Calculated properties

Ba4AgAuO6 (Cmcm), O vacancy, site 8f at 0 0.27 0.61, in the growth that favours it most
functional: r2SCAN with HSE06 band edges
remark: further charges may be stable
formation energy at the VBM for charge state +1: 0.03 eV
formation energy at the VBM for charge state 0: 1.11 eV

Ba2In15Sn2 (R-3m)
functional: DFT (r2SCAN)
volume-normalised absorption cross-section of a small spherical particle in water over 400–700 nm: 7.2 μm²/μm³
volume-normalised absorption cross-section of a small spherical particle in water over 700–1350 nm: 1.9 μm²/μm³